Computed values

hexagonal W3MoSe4S4 (P-6m2) by r2SCAN+rVV10 shifted to the HSE06 gap → calculated excess of the optical onset over the energy gap 0.98 eV, lowest photon energy with direct absorption coefficient α_dir ≥ 10 μm⁻¹ 2.20 eV, α_direct at λ = 589 nm 6.6 per μm, theoretical maximum power conversion efficiency of a 0.5 μm thick solar cell from direct absorption 10.4 %
V3W(PO4)6 (P1) by r2SCAN+U shifted to the HSE06 gap → calculated excess of the optical onset over the energy gap 0.00 eV, lowest photon energy with direct absorption coefficient α_dir ≥ 10 μm⁻¹ 2.99 eV, α_direct at λ = 589 nm 0.00 per μm, theoretical maximum power conversion efficiency of a 0.5 μm thick solar cell from direct absorption 7.0 %
tetragonal Ac2ONBr (I-4m2) by r2SCAN+rVV10 shifted to the HSE06 gap → calculated excess of the optical onset over the energy gap 0.91 eV, lowest photon energy with direct absorption coefficient α_dir ≥ 10 μm⁻¹ 3.88 eV, α_direct at λ = 589 nm 0.00 per μm, theoretical maximum power conversion efficiency of a 0.5 μm thick solar cell from direct absorption 5.5 %
orthorhombic CsCeCrO4 (Imma) by r2SCAN+U shifted to the HSE06 gap → calculated excess of the optical onset over the energy gap 0.27 eV, lowest photon energy with direct absorption coefficient α_dir ≥ 10 μm⁻¹ 3.35 eV, α_direct at λ = 589 nm 0.00 per μm, theoretical maximum power conversion efficiency of a 0.5 μm thick solar cell from direct absorption 9.8 %
monoclinic Ag3ReBr2F6 (C2/m) by r2SCAN shifted to the HSE06 gap → calculated excess of the optical onset over the energy gap 0.08 eV, lowest photon energy with direct absorption coefficient α_dir ≥ 10 μm⁻¹ 2.16 eV, α_direct at λ = 589 nm 6.6 per μm, theoretical maximum power conversion efficiency of a 0.5 μm thick solar cell from direct absorption 25.4 %
tetragonal Ba4In2Te2Se5 (P4/mbm) by r2SCAN+rVV10 shifted to the HSE06 gap → calculated excess of the optical onset over the energy gap 0.29 eV, lowest photon energy with direct absorption coefficient α_dir ≥ 10 μm⁻¹ 3.20 eV, α_direct at λ = 589 nm 0.00 per μm, theoretical maximum power conversion efficiency of a 0.5 μm thick solar cell from direct absorption 5.4 %
monoclinic Tl4ThTe4 (C2/m) by r2SCAN+rVV10 shifted to the HSE06 gap → calculated excess of the optical onset over the energy gap 0.30 eV, lowest photon energy with direct absorption coefficient α_dir ≥ 10 μm⁻¹ 2.31 eV, α_direct at λ = 589 nm 3.5 per μm, theoretical maximum power conversion efficiency of a 0.5 μm thick solar cell from direct absorption 23.8 %
rhombohedral FrAtBr2 (R-3m) by r2SCAN+rVV10 shifted to the HSE06 gap → calculated excess of the optical onset over the energy gap 0.43 eV, lowest photon energy with direct absorption coefficient α_dir ≥ 10 μm⁻¹ 4.45 eV, α_direct at λ = 589 nm 0.00 per μm, theoretical maximum power conversion efficiency of a 0.5 μm thick solar cell from direct absorption 3.6 %
tetragonal Cu2CdO4 (I41/amd) by r2SCAN shifted to the HSE06 gap → calculated excess of the optical onset over the energy gap 0.35 eV, lowest photon energy with direct absorption coefficient α_dir ≥ 10 μm⁻¹ 2.89 eV, α_direct at λ = 589 nm 0.00 per μm, theoretical maximum power conversion efficiency of a 0.5 μm thick solar cell from direct absorption 6.8 %
monoclinic GaGeS3 (C2/m) by r2SCAN+rVV10 shifted to the HSE06 gap → calculated excess of the optical onset over the energy gap 0.42 eV, lowest photon energy with direct absorption coefficient α_dir ≥ 10 μm⁻¹ 3.40 eV, α_direct at λ = 589 nm 0.00 per μm, theoretical maximum power conversion efficiency of a 0.5 μm thick solar cell from direct absorption 7.4 %
Ag2MgSiS4 (I-42m) by r2SCAN shifted to the HSE06 gap → calculated excess of the optical onset over the energy gap 0.15 eV, lowest photon energy with direct absorption coefficient α_dir ≥ 10 μm⁻¹ 4.17 eV, α_direct at λ = 589 nm 0.00 per μm, theoretical maximum power conversion efficiency of a 0.5 μm thick solar cell from direct absorption 6.5 %
ottemannite Sn2S3 by r2SCAN+rVV10 shifted to the HSE06 gap → calculated excess of the optical onset over the energy gap 0.15 eV, lowest photon energy with direct absorption coefficient α_dir ≥ 10 μm⁻¹ 2.52 eV, α_direct at λ = 589 nm 2.5 per μm, theoretical maximum power conversion efficiency of a 0.5 μm thick solar cell from direct absorption 25.3 %